First-principles data

Formula, Space group, Method, Remark, Strongest Raman line between 700 and 1400 cm⁻¹ [cm⁻¹]
Al4CO4, "Cmc21, orthorhombic", r2SCAN+rVV10, with a line 77% as strong at 831 cm⁻¹, 715